Calculated properties

tetragonal HfRb<sub>2</sub>Br<sub>5</sub>F (I4mm, no. 107) | r2SCAN+rVV10 shifted to the HSE06 gap | refractive index at 589 nm (across c) 1.86 | refractive index at 589 nm (along c) 1.79
monoclinic B<sub>2</sub>H<sub>6</sub> (P2<sub>1</sub>/c, no. 14) | r2SCAN+rVV10 shifted to the HSE06 gap | refractive index at 589 nm (at 18° from a) 1.50 | refractive index at 589 nm (along b) 1.52 | refractive index at 589 nm (at 44° from c) 1.58
Rb3LiTc2O8 (P-3m1) | r2SCAN shifted to the HSE06 gap | refractive index at 589 nm (across c) 1.25 | refractive index at 589 nm (along c) 1.75
Rb2SrBe2H8 (R-3m) | r2SCAN+rVV10 shifted to the HSE06 gap | refractive index at 589 nm (across c) 1.78 | refractive index at 589 nm (along c) 1.76
monoclinic BiY<sub>2</sub>H<sub>3</sub> (C2/m, no. 12) | r2SCAN shifted to the HSE06 gap | refractive index at 589 nm (along b) 3.08 | refractive index at 589 nm (nearly perpendicular to the bc plane) 3.59 | refractive index at 589 nm (at 3° from c) 4.38
monoclinic CeTl<sub>3</sub>F<sub>7</sub> (Cm, no. 8) | r2SCAN shifted to the HSE06 gap | refractive index at 589 nm (at 17° from a) 1.86 | refractive index at 589 nm (along b) 1.89 | refractive index at 589 nm (at 11° from c) 1.92
tetragonal CuAg<sub>3</sub>I<sub>4</sub> (I-42m, no. 121) | r2SCAN+rVV10 shifted to the HSE06 gap | refractive index at 589 nm (across c) 2.32 | refractive index at 589 nm (along c) 2.31
monoclinic In<sub>2</sub>TeSe<sub>2</sub> (C2/m, no. 12) | r2SCAN+rVV10 shifted to the HSE06 gap | refractive index at 589 nm (along b) 3.37 | refractive index at 589 nm (along a) 3.55 | refractive index at 589 nm (perpendicular to the ab plane) 4.13